crystal & space group & system & theory & remark & result \\
\hline
tetragonal Sc₄C₂ON & I-4m2, no. 119 & - & r2SCAN & - & reflectance (λ = 450 nm) 28 %; reflectance (λ = 550 nm) 32 %; reflectance (λ = 633 nm) 31 %; reflectance (λ = 650 nm) 31 % \\
Lu(CH3ON)2(HCO2)3 & C2 & - & r2SCAN & - & shear modulus 16.7 GPa; modulus of elasticity 44.1 GPa; Poisson's ratio ν 0.32; ρ_calc 2.77 g/cc; bulk modulus −V(∂P/∂V) 39.6 GPa; universal anisotropy 0.54 \\
rhombohedral SrNi₂V₂O₈ & R-3, no. 148 & - & r2SCAN+U & - & vibrational free energy at 50 K 69 meV/atom; vibrational free energy at 100 K 68 meV/atom; vibrational free energy at 200 K 58 meV/atom; vibrational free energy at 298 K 40 meV/atom; vibrational free energy at 600 K -49 meV/atom; vibrational free energy at 1000 K -221 meV/atom \\
orthorhombic CoNiB₂ & Amm2, no. 38 & - & r2SCAN & - & net spin moment 0.0 μB per atom \\
trigonal Rb₂KAs₂Cl₉ & P321, no. 150 & - & r2SCAN+rVV10 & - & 4p orbital population per As atom (occupied states) 2.3; 3p orbital population per Cl atom (occupied states) 5.5; mean energy of the filled chlorine 3p states measured from the valence band edge -2.64 eV \\
triclinic BaAg₂GeTeSe₃ & P1, no. 1 & - & r2SCAN+rVV10 & - & C11 50.6 GPa; C12 28.5 GPa; C13 24.5 GPa; C22 51.7 GPa; C23 29.1 GPa; C33 72.6 GPa \\
rhombohedral LiBa₄Np₃O₁₂ & R-3, no. 148 & - & r2SCAN+U & - & net spin moment 0.3 μB per atom \\
orthorhombic CaAu₂ & Imma, no. 74 & - & r2SCAN & - & bulk modulus 76 GPa \\
cubic Mg₂IrAl & F-43m, no. 216 & (100)-oriented surface & r2SCAN & - & workfunction 3.4 eV \\
MgTe2O5 & Pbcn & interstitial Te & HSE06 & further charges may be stable & charge-state transition level (-4/-2) referenced to the VBM 2.57 eV; charge-state transition level (-4/-2) under the CBM 0.80 eV \\
rhombohedral InSiTe & R-3m, no. 166 & arsenic substituting for tellurium & r2SCAN+rVV10 with HSE06 band edges & - & charge-state transition level (-1/0) referenced to the VBM 0.03 eV; charge-state transition level (-1/0) under the CBM 0.87 eV \\
monoclinic EuInGe₂O₇ & C2, no. 5 & - & r2SCAN & - & ⟨q_Bader⟩(Eu) 2.18 e; ⟨q_Bader⟩(In) 2.05 e; ⟨q_Bader⟩(Ge) 2.49 e; ⟨q_Bader⟩(O) -1.32 e \\